Simulation summary

## TiHf (Cmcm)
r2SCAN meta-GGA results
reflectance (450 nm): 55 %
reflectance (550 nm): 58 %
reflectance (633 nm): 61 %
reflectance (650 nm): 61 %